Simulation summary

Ta2HfSiC4 (No. 156); HSE06; volume of the conventional unit cell (Z = 1) 107.8 Å³; volume per atom 13.47 Å³
CoPtAl6 (R3m); PBEsol; cell volume V (hexagonal axes, 24 atoms) 359.6 Å³; volume per atom 14.98 Å³